cubic GaRuNiCr [No. 216] was studied in DFT-r2SCAN, where its Cr–Ni nearest-neighbor distance equals 2.54 Å, its Cr–Ru nearest-neighbor distance equals 2.54 Å and its Ni–Ga nearest-neighbor distance equals 2.54 Å. triclinic C6H4F8N2P4 [No. 2] was studied in r²SCAN+rVV10, where its C–H nearest-neighbor distance equals 1.08 Å, its C–C nearest-neighbor distance equals 1.39 Å, its C–N nearest-neighbor distance equals 1.44 Å and its P–F nearest-neighbor distance equals 1.59 Å. Within DFT-r2SCAN, FeCo3 [Fm-3m] is found to have a Co–Co nearest-neighbor distance of 2.44 Å and a Fe–Co nearest-neighbor distance of 2.44 Å. Within DFT-r2SCAN, rhombohedral In3PbRb3O8 [No. 166] is found to have an In–O nearest-neighbor distance of 2.21 Å, a Pb–O nearest-neighbor distance of 2.21 Å and a Rb–O nearest-neighbor distance of 2.87 Å.